1. MnSnS2 (space group C2/m, no. 12): TPSS magnetic moment 0.00 μB/formula unit
2. CsRbMnCl4 (space group P21/m): r²SCAN+U+rVV10 magnetic moment 0.00 μB/formula unit
3. LuSbV2O8 (space group I-4m2, no. 119): DFT-r2SCAN magnetic moment 0.01 μB/formula unit
4. WVS4 (space group P-6m2): PBE+D3(BJ) (remark: another spin order may be lower) magnetic moment 0.76 μB/formula unit
5. Dy2S3 (space group R-3c, no. 167): r²SCAN+rVV10 (remark: 4f moments left out) magnetic moment 0.00 μB/formula unit
6. Ir2InB2 (space group I4/mmm, no. 139): DFT-r2SCAN magnetic moment 0.00 μB/formula unit
7. ZnAl2P2S (space group P3m1, no. 156): DFT-r2SCAN magnetic moment 0.00 μB/formula unit
8. Zr2Cd3 (space group I4/mmm): DFT-r2SCAN (remark: the magnetic order is undecided) magnetic moment 1.46 μB/formula unit
9. RbZn2AsTe (space group P4/mmm, no. 123): DFT-HSE06 magnetic moment 0.00 μB/formula unit
10. ZrV2 (space group I41/amd, no. 141): DFT-r2SCAN (remark: the magnetic order is undecided) magnetic moment 0.00 μB/formula unit
11. HfZr2N4 (space group Pnma, no. 62): DFT-r2SCAN magnetic moment 0.00 μB/formula unit
12. Eu5Sn2P6 (space group Pbam, no. 55): PBE+U (remark: another spin order may be lower) magnetic moment 35.0 μB/formula unit
13. AgCdAlTe3 (space group Cm): r²SCAN+rVV10 magnetic moment 0.00 μB/formula unit
14. FeAlF5 (space group Immm, no. 71): DFT-HSE06 (remark: other calculations of this phase find no net moment) magnetic moment 4.00 μB/formula unit
15. Y5Th2Sc2 (space group Cmcm, no. 63): r²SCAN+rVV10 (remark: the magnetic order is undecided) magnetic moment 1.56 μB/formula unit
16. WC-type RuB: DFT-PBEsol magnetic moment 0.00 μB/formula unit
17. LuCuSn (space group P63mc, no. 186): DFT-PBE magnetic moment 0.00 μB/formula unit
18. Tl-2212 (Tl2Ba2CaCu2O8): DFT-r2SCAN magnetic moment 0.00 μB/formula unit
19. Li3P (space group Fm-3m): r²SCAN+rVV10 magnetic moment 0.00 μB/formula unit
20. GeS2 (space group I-42d): DFT-r2SCAN magnetic moment 0.00 μB/formula unit
21. MnPd7 (space group Cmmm, no. 65): WC magnetic moment 4.62 μB/formula unit
22. Na3BiO4 (space group P2/c): DFT-HSE06 magnetic moment 0.00 μB/formula unit
23. WCo4Pd4 (space group Cm): DFT-HSE06 (remark: another spin order may be lower) magnetic moment 6.85 μB/formula unit
24. LaAc3Fe4O12 (space group Im-3m, no. 229): r²SCAN+U magnetic moment 0.00 μB/formula unit
25. Hf3FeRh2 (space group P4/mmm, no. 123): DFT-HSE06 (remark: doubtful) magnetic moment 1.16 μB/formula unit
26. K2ZrO3 (space group Pnma): DFT-r2SCAN magnetic moment 0.00 μB/formula unit
27. TaNb3C4 (space group Cmmm, no. 65): DFT-PBEsol magnetic moment 0.00 μB/formula unit
28. Na2BaMgV2O8 (space group P-3m1, no. 164): DFT-r2SCAN magnetic moment 0.00 μB/formula unit
29. KLiTiF5 (space group P4/nmm, no. 129): r²SCAN+U magnetic moment 0.00 μB/formula unit
30. MoSn2S6 (space group C2/m, no. 12): vdW-DF (remark: another spin order may be lower) magnetic moment 0.84 μB/formula unit
31. SmFe2Si2 (space group I4/mmm): DFT-PBEsol (remark: 4f moments left out) magnetic moment 0.00 μB/formula unit
32. NiAs-type MnSb (space group P63/mmc, no. 194): DFT-PBEsol magnetic moment 3.17 μB/formula unit